DFT results

OsSr₂NaO₆ (space group No. 14) by r²SCAN -> Fermi-level density of states 0.20 per eV per atom
PbSr₂Ge₂ (space group No. 65) by r²SCAN -> Fermi-level density of states 0.33 per eV per atom
SrPt2ZnGa (space group I-4m2) by r²SCAN -> Fermi-level density of states 0.40 per eV per atom
Pt₄Mg₄La₃ (space group No. 71) by r²SCAN -> Fermi-level density of states 0.54 per eV per atom
ZnPt₄ (space group No. 87) by r²SCAN -> Fermi-level density of states 1.00 per eV per atom
Zn₃Cu₄Mn (space group No. 166) by r²SCAN -> Fermi-level density of states 0.34 per eV per atom
Mg3Zn2In (space group P4/mmm) by r²SCAN -> Fermi-level density of states 0.33 per eV per atom
Mn2Co3Ge (space group P-3m1) by r²SCAN -> Fermi-level density of states 0.45 per eV per atom
Au₂CuMg₈ (space group No. 71) by r²SCAN -> Fermi-level density of states 0.32 per eV per atom
CoMn₃Nb₂ (space group No. 166) by r²SCAN -> Fermi-level density of states 0.98 per eV per atom
CaY2Si2 (space group P4/mbm) by r²SCAN -> Fermi-level density of states 0.34 per eV per atom
AlGaCu₂La (space group No. 119) by r²SCAN -> Fermi-level density of states 0.54 per eV per atom
Rh₇La₄Sb₆ (space group No. 229) by r²SCAN -> Fermi-level density of states 0.58 per eV per atom
ZnRh₉Ta₂ (space group No. 123) by r²SCAN -> Fermi-level density of states 0.68 per eV per atom
Ga₅PdZr (space group No. 123) by r²SCAN -> Fermi-level density of states 0.35 per eV per atom
Hf₃MgN₄ (space group No. 221) by r²SCAN -> Fermi-level density of states 0.14 per eV per atom
Sn₄Cu₂Ni (space group No. 12) by r²SCAN -> Fermi-level density of states 0.33 per eV per atom
YAl8 (space group I4/mmm) by r²SCAN -> Fermi-level density of states 0.41 per eV per atom
Ga₆Ag₂Sr (space group No. 71) by r²SCAN -> Fermi-level density of states 0.32 per eV per atom
Ti2Ta3Ru (space group P63/mmc) by r²SCAN -> Fermi-level density of states 0.41 per eV per atom
Pt₅Sc₄ (space group No. 193) by r²SCAN -> Fermi-level density of states 0.45 per eV per atom
Ga₂Pd₅Mg (space group No. 139) by r²SCAN -> Fermi-level density of states 0.20 per eV per atom
SnMgEr (space group No. 139) by r²SCAN -> Fermi-level density of states 0.31 per eV per atom
GaPt₄Ba₂Ge₃ (space group No. 115) by r²SCAN -> Fermi-level density of states 0.58 per eV per atom
ordered TaW₁.₅Mo₀.₅ (space group No. 65) by r²SCAN -> Fermi-level density of states 0.41 per eV per atom
Ti3NbNi12 (space group P4/mmm) by r²SCAN -> Fermi-level density of states 0.69 per eV per atom
Sn₇Zn₂Ba₃ (space group No. 65) by r²SCAN -> Fermi-level density of states 0.36 per eV per atom
AgPd₃B (space group No. 221) by r²SCAN -> Fermi-level density of states 0.089 per eV per atom
WNb₂Sc₃C₆ (space group No. 12) by r²SCAN -> Fermi-level density of states 0.20 per eV per atom
ordered Hf₀.₅Zr₀.₅Ni₂Al (space group No. 187) by r²SCAN -> Fermi-level density of states 0.67 per eV per atom
Zn₂Pd₂Sr (space group No. 139) by r²SCAN -> Fermi-level density of states 0.33 per eV per atom
InAu₄Y (space group No. 65) by r²SCAN -> Fermi-level density of states 0.36 per eV per atom